rev-vdW-DF2 run on NaLiSc2Te4 (P4/mmm) finished: cell volume V = 210.5 Å³, number of formula units Z = 1
r2SCAN meta-GGA run on InGaN2 (I-42d, no. 122) finished: unit cell volume = 213.1 Å³, number of formula units Z = 4
r2SCAN+SOC run on TaCoGe (P4/nmm) finished: cell volume V (6 atoms) = 83.71 Å³
SevenNet-l3i5 (machine-learned potential) run on PdNiGe2 (Pmc2_1, no. 26) finished: unit-cell volume (8 atoms) = 120.6 Å³
SevenNet-0 (machine-learned potential) run on Co4Sb4SeS3 (R3) finished: cell volume (hexagonal axes) = 615.4 Å³, number of formula units Z = 3
AM05 run on alpha-hafnium finished: volume of the conventional unit cell = 43.10 Å³, number of atoms in the cell = 2
HSE06 hybrid DFT run on Hf6NiGe2 (P-62m, no. 189) finished: volume of the unit cell = 171.8 Å³, number of atoms in the cell = 9, volume per atom = 19.09 Å³
r2SCAN meta-GGA run on Co9Ga8Ge2 (R-3m, no. 166) finished: volume of the conventional unit cell (hexagonal axes) = 686.9 Å³, number of formula units Z = 3, volume per atom = 12.05 Å³